Calculations on intermetallic TiVGaAl in Pmmm with MACE-MPA-0 (machine-learned potential) yield a unit cell volume (4 atoms) of 59.90 Å³ and a volume per atom of 14.97 Å³.
With PBE+D3(BJ), we obtain for 2H-SnS2 a unit cell volume (3 atoms) of 67.28 Å³.
Calculations on zinc-blende CdSe with B3LYP yield a unit cell volume of 242.6 Å³ and a number of atoms in the cell of 8.
Calculations on Co(O2)F2 in P2/c with r²SCAN+U+rVV10 yield a unit cell volume of 136.0 Å³ and a number of formula units Z of 2.
Calculations on Ba2PdO2Cl2 in I4/mmm with DFT-HSE06 yield a unit cell volume (14 atoms) of 290.1 Å³ and a volume per atom of 20.72 Å³.
With r²SCAN+rVV10, we obtain for YIF8 in P-1 a unit cell volume of 1124 Å³ and a number of formula units Z of 8.
Calculations on intermetallic AgNi2Sn in Fm-3m with MACE-MPA-0 (machine-learned potential) yield a unit cell volume (16 atoms) of 235.8 Å³ and a volume per atom of 14.74 Å³.
Calculations on Fr4RhO4 in C2/m with r²SCAN+rVV10 yield a unit cell volume (18 atoms) of 457.0 Å³.